* orthorhombic Zr5Si2Bi2 (space group Cmce, #64): r2SCAN meta-GGA wavelength at the reflectance minimum 450 nm, reflectivity at the dip 41 %
* cubic ZrPt4Sn (space group F-43m, #216): DFT (PBEsol) lowest optical phonon frequency at Γ (imaginary shown as negative) -81.34 1/cm
* Zn2NiTa2O8 (space group C2/c): r2SCAN meta-GGA K0 156 GPa
* orthorhombic KAsO3 (space group Pbcn, #60): r2SCAN meta-GGA hole effective mass along the a axis 3.6 m_0